Simulation summary

ZnPS3 on PtSeS; r²SCAN+rVV10 with HSE06 band edges; Ec(ZnPS3) - Ec(PtSeS) 1.24 eV
Ag2Mo3OSe6 [P-62m]; r2SCAN; EFG Vzz (Ag) -13.3 ×10²¹ V/m²; Ag quadrupolar asymmetry parameter ηQ 0.01; EFG Vzz (Mo) -4.72 ×10²¹ V/m²; Mo quadrupolar asymmetry parameter ηQ 0.11; magnitude of the Mo quadrupole coupling constant 2.51 MHz; max. NQR freq. (Mo) 0.752 MHz